When orthorhombic VMoTa2C4 (Pmm2) is calculated with optPBE-vdW, the volume of the unit cell (Z = 1) is 87.16 Å³.

We ran DFT (r2SCAN) on orthorhombic GaIn2N3 (Cmc21) and found that its cell volume V is 336.5 Å³, its number of atoms in the cell is 24 and its volume per atom is 14.02 Å³.

We ran optB86b-vdW on orthorhombic CoIrGeSi (Pmn21) and found that its unit-cell volume is 111.4 Å³, its number of atoms in the cell is 8 and its volume per atom is 13.92 Å³.

When orthorhombic CrNiPr2Sr2O8 (Amm2) is calculated with r2SCAN+U, the volume of the unit cell is 365.4 Å³ and the number of atoms in the cell is 28.

When TaNbC2 (Cm) is calculated with DFT-PBEsol, the conventional cell volume is 263.5 Å³, the number of atoms in the cell is 24 and the volume per atom is 10.98 Å³.

We ran SevenNet-0 (machine-learned potential) on trigonal NbTaN2 (P3m1) and found that its unit cell volume is 53.34 Å³ and its number of formula units Z is 1.

We ran r2SCAN+rVV10 on tetragonal Tl5TaHfTe (P4/nmm) and found that its unit cell volume is 424.0 Å³ and its number of atoms in the cell is 16.

We ran PET-OMAD-S (machine-learned potential) on half-Heusler SnAuMg and found that its unit-cell volume is 263.6 Å³ and its number of formula units Z is 4.

We ran DFT (r2SCAN) on BaZnOTe (Cmcm) and found that its cell volume V (Z = 4) is 378.6 Å³ and its volume per atom is 23.66 Å³.

We ran PBE+D3(BJ) on rhombohedral BiSbTe3 (R-3m) and found that its unit cell volume (hexagonal axes, 30 atoms) is 976.0 Å³.

We ran r2SCAN+rVV10 on monoclinic NpNaRb2Cl6 (P21/c) and found that its volume of the unit cell is 602.0 Å³, its number of atoms in the cell is 20 and its volume per atom is 30.10 Å³.

When Cu2CdSiS3Se (Cm) is calculated with DFT-PBEsol, the unit cell volume (16 atoms) is 310.5 Å³.

We ran WC on rock-salt NaCl (Fm-3m) and found that its unit cell volume is 179.4 Å³, its number of atoms in the cell is 8 and its volume per atom is 22.43 Å³.

We ran r2SCAN+rVV10 on tetragonal CeLiSb2 (P4/nmm) and found that its conventional cell volume is 203.0 Å³ and its number of atoms in the cell is 8.

When cubic AgCu4Y (F-43m) is calculated with PET-OMat-S (machine-learned potential), the unit-cell volume is 364.0 Å³ and the number of formula units Z is 4.

We ran MACE-MPA-0 (machine-learned potential) on Cd5BeS3Se3 (P3m1) and found that its cell volume is 311.5 Å³ and its number of formula units Z is 1.

When monoclinic AlIn3H2Te4 (P2/m) is calculated with DFT (r2SCAN), the unit cell volume is 599.0 Å³, the number of formula units Z is 2 and the volume per atom is 29.95 Å³.

We ran r2SCAN+rVV10 on Ca12HgPb3Sn4As6Se10 (P-3m1) and found that its unit cell volume (36 atoms) is 955.4 Å³.

We ran DFT (r2SCAN) on orthorhombic TiCdAg2S2Se2 (Fmm2) and found that its volume of the conventional unit cell is 796.2 Å³ and its number of atoms in the cell is 32.

When Ga7N5P2 (R3m) is calculated with DFT-PBEsol, the volume of the unit cell (hexagonal axes, 42 atoms) is 570.7 Å³.

We ran DFT (r2SCAN) on Sc2RuTe2 (I-42d) and found that its unit cell volume (Z = 4) is 467.0 Å³ and its volume per atom is 23.35 Å³.

When SnS2 (I-42d) is calculated with DFT-PBEsol, the unit cell volume is 332.3 Å³, the number of atoms in the cell is 12 and the volume per atom is 27.69 Å³.

We ran r2SCAN+rVV10 on tetragonal RaSe3 (P-421m) and found that its volume of the unit cell is 239.1 Å³ and its number of formula units Z is 2.

We ran PET-OMat-S (machine-learned potential) on TiNb3O8 (Immm) and found that its cell volume V (Z = 2) is 285.6 Å³ and its volume per atom is 11.90 Å³.